Q: What does PET-OMat-S (machine-learned potential) give for Pt<sub>7</sub>Cu<sub>5</sub> in P4mm?
A: The bulk modulus is 193 GPa.

Q: What does r2SCAN meta-GGA give for Mn<sub>4</sub>Fe<sub>3</sub>S<sub>7</sub> in Pmmn?
A: The bulk modulus is 20 GPa.

Task: estimate the r2SCAN meta-GGA result for cubic K<sub>3</sub>AlF<sub>6</sub>.
Answer: bulk modulus 46 GPa

Q: What does r2SCAN meta-GGA give for Sc<sub>4</sub>N<sub>3</sub> in R-3m?
A: The bulk modulus is 143 GPa.